{"compound": "orthorhombic Sn2VTi5O2", "space_group": "Amm2, orthorhombic", "method": "GGA-PBEsol", "cell volume (Z = 2) [Å³]": 287.7}
{"compound": "K2FeO2F4", "space_group": "C2/m", "method": "MACE-MPA-0 (machine-learned potential)", "remark": "doubtful: it relaxed to a cell whose proportions differ from the given one's by over 8%", "volume of the unit cell [Å³]": 276.8, "number of formula units Z": 2, "volume per atom [Å³]": 15.38}
{"compound": "orthorhombic ordered Al0.5Ga0.5N", "space_group": "Pmn21, orthorhombic", "method": "GGA-PBEsol", "volume of the conventional unit cell (8 atoms) [Å³]": 87.28}
{"compound": "Mg2Pd9As", "space_group": "P4/mmm", "method": "r²SCAN", "cell volume V [Å³]": 181.7, "number of formula units Z": 1}
{"compound": "tetragonal NbGaCa2N4", "space_group": "I-4, tetragonal", "method": "r²SCAN", "conventional cell volume [Å³]": 234.7, "number of formula units Z": 2}
{"compound": "Zr2TaWC4", "space_group": "P-1", "method": "SevenNet-l3i5 (machine-learned potential)", "unit cell volume (Z = 1) [Å³]": 95.36}
{"compound": "triclinic C12H10Eu2O16", "space_group": "P-1, triclinic", "method": "r2SCAN+rVV10", "unit cell volume (Z = 1) [Å³]": 401.6}
{"compound": "TiNb3C4", "space_group": "Pm-3m", "method": "PET-OMAD-S (machine-learned potential)", "cell volume V (Z = 1) [Å³]": 86.10}